Simulation summary

Task: estimate the DFT-r2SCAN result for Bi2CdTiO6 (R3).
Answer: ρ_calc 8.09 g/cm^3, energy relative to competing phases 28 meV/atom and E_coh per atom 4.63 eV/atom

Q: What does DFT-r2SCAN give for CsZnI₃ (P1̄, No. 2)?
A: The ρ_calc is 4.09 g/cm^3, the energy relative to competing phases is 9 meV/atom and the E_coh per atom is 2.35 eV/atom.

Task: estimate the r2SCAN+U result for Co₂TcO₄ (Imma, No. 74).
Answer: ρ_calc 5.94 g/cm^3 and energy relative to competing phases -21 meV/atom

Q: What does DFT-r2SCAN give for Lu₂RhIr (P4/mmm, No. 123)?
A: The ρ_calc is 14.44 g/cm^3, the energy relative to competing phases is 17 meV/atom, the E_coh per atom is 6.33 eV/atom and the electronic density of states at the Fermi level N(EF) is 0.31 per eV per atom.